DFT results

Mg$_2$K$_3$Cl$_7$ in No. 139 / evGW0 from r²SCAN / E$_g$^dir (evGW₀): 9.01 eV